First-principles data

At the r2SCAN with HSE06 band edges level, N at the O position ($\mathrm{N_{O}}$) in magnesium orthovanadate (R$\bar{3}$m) (18h site at (0.15, 0.85, 0.58)) shows a transition level above valence band (+3/+2) of 0.88 eV, a transition level below conduction band (+3/+2) of 4.10 eV, a transition level above valence band (+2/+1) of 1.05 eV, a transition level below conduction band (+2/+1) of 3.93 eV, a transition level above valence band (0/-1) of 2.66 eV and a transition level below conduction band (0/-1) of 2.31 eV.

According to r2SCAN, F1 Na1 Nb2 O6 Sr1 (I$\bar{4}$m2) has a mean Bader charge (Na) of 0.90 e, a mean Bader charge (Sr) of 1.68 e, a mean Bader charge (Nb) of 2.84 e, a mean Bader charge (O) of -1.23 e and a mean Bader charge (F) of -0.86 e.

According to r2SCAN+rVV10, Ba2 Ge1 Sb2 (P2$_1$/c) has a mean Bader basin volume (Ba) of 29.8 Å³, a mean Bader basin volume (Ge) of 26.4 Å³ and a mean Bader basin volume (Sb) of 47.7 Å³.

According to revPBE+D3, Cr2(SO4)3 (R-3) (remark: D3 may have made this false) has a spin moment of Cr of 2.42 μB.

According to r2SCAN+rVV10, Cs3Y2ThS6 (C2/m) has a width of hyperbolic range of 0.00 eV and a mean interband ε2 from 800 to 2500 nm of 0.65.

At the Boltzmann equation in r2SCAN+rVV10 level, chalcopyrite silver aluminum telluride shows a ratio of the best direction's lattice thermal conductivity to the worst's at 300 K by the Boltzmann equation in r2SCAN of 1.11, a lattice thermal conductivity in its worst direction at 300 K by the Boltzmann equation in r2SCAN of 1.43 W/(m K), a mean width of the phonons, as a share of their frequency, in r2SCAN with dispersion forces at 300 K of 2.7 % and a mean lattice thermal conductivity at 300 K by the Boltzmann equation in r2SCAN of 1.53 W/(m K).

At the SOGGA11 level, In2 Si1 (C2/m) shows a formation energy of 0.17 eV per atom.

According to r2SCAN, Au-197 Moessbauer spectrometry of Ag1 Au1 Sb1 (F$\bar{4}$3m) has a quadrupole splitting (Au) of 0.00 mm/s.

According to r2SCAN+rVV10, C26H39Cl2N2O4Y (C2) has a volume of 8.9 Å³ per atom.

According to r2SCAN, Bi3 Pd12 Ti1 (P4/mmm) has a states at Fermi level with spin-orbit coupling of 0.68 per eV per atom.

At the HSE06 + SOC level, positive charge carriers (holes) in ε-molybdenum trioxide shows a highest power factor over relaxation time (300 K) of 18 ×10¹⁰ W/(m K² s), a highest power factor over relaxation time (600 K) of 35 ×10¹⁰ W/(m K² s) and a highest power factor over relaxation time (900 K) of 52 ×10¹⁰ W/(m K² s).

According to r2SCAN+rVV10, a CH/Mo$_x$W$_{1-x}$Se$_2$ (x = 0.25) heterobilayer has a binding energy of 15.1 meV/Å², a spacing of 2.84 Å and an interface dipole of -0.0760 eV.

According to r2SCAN, aluminum tetraoxycarbide (Cmc2$_1$) has a highest phonon frequency of 954 cm-1, a highest longitudinal phonon frequency at gamma of 954 cm-1, a mean phonon frequency of 500 cm-1, a Debye temperature of the mean phonon frequency of 959 K, a widest phonon gap of 0 cm-1 and a zero point energy of 92.9 meV/atom.

According to r2SCAN, Cr1 Si2 Zr6 (P$\bar{6}$2m) has a largest spin moment within a sphere of 2.45 μB.

At the r2SCAN level, B1 Sc2 Sn1 Zr1 (P4/mmm) shows a mean Bader charge (Sc) of 1.50 e, a mean Bader charge (Zr) of 1.35 e, a mean Bader charge (Sn) of -1.95 e and a mean Bader charge (B) of -2.39 e.

According to PBEsol, Al4 B14 Ba6 O33 (P$\bar{1}$) has a formation energy of -2.81 eV per atom.